Simulation summary

Within r2SCAN+rVV10, Ag4GeSb3Te8 (space group R-3m, #166) is found to have a Bader volume averaged over Ag sites of 20.4 Å3, a Bader volume averaged over Ge sites of 20.4 Å3, a Bader volume averaged over Sb sites of 25.1 Å3 and a Bader volume averaged over Te sites of 31.9 Å3.
Mg2RhAu6 (space group C2/m, #12) was studied in r²SCAN, where its Bader volume averaged over Mg sites equals 5.5 Å3, its Bader volume averaged over Rh sites equals 18.3 Å3 and its Bader volume averaged over Au sites equals 20.4 Å3.
Within r²SCAN, WMo2 (space group C2/m) is found to have a Bader volume averaged over W sites of 16.5 Å3 and a Bader volume averaged over Mo sites of 15.3 Å3.
La2CuTiS5 (space group Cmc21) was studied in r²SCAN, where its Bader volume averaged over La sites equals 20.2 Å3, its Bader volume averaged over Cu sites equals 12.4 Å3, its Bader volume averaged over Ti sites equals 10.2 Å3 and its Bader volume averaged over S sites equals 24.5 Å3.
C8H16N2O2S2 (space group P2_1/c, #14) was studied in r2SCAN+rVV10, where its Bader volume averaged over C sites equals 8.1 Å3, its Bader volume averaged over H sites equals 5.7 Å3, its Bader volume averaged over O sites equals 16.4 Å3, its Bader volume averaged over N sites equals 13.4 Å3 and its Bader volume averaged over S sites equals 32.3 Å3.
C4H12CoN2O6S2 (space group P21/c) was studied in r2SCAN+rVV10, where its Bader volume averaged over N sites equals 12.3 Å3, its Bader volume averaged over H sites equals 5.0 Å3, its Bader volume averaged over Co sites equals 9.5 Å3, its Bader volume averaged over C sites equals 8.0 Å3, its Bader volume averaged over O sites equals 15.9 Å3 and its Bader volume averaged over S sites equals 5.1 Å3.
Within r²SCAN, Pd5Pt3 (space group I-4m2, #119) is found to have a Bader volume averaged over Pd sites of 14.2 Å3 and a Bader volume averaged over Pt sites of 16.4 Å3.
YMgPt (space group Pnma, #62) was studied in r²SCAN, where its Bader volume averaged over Y sites equals 16.2 Å3, its Bader volume averaged over Mg sites equals 6.9 Å3 and its Bader volume averaged over Pt sites equals 40.5 Å3.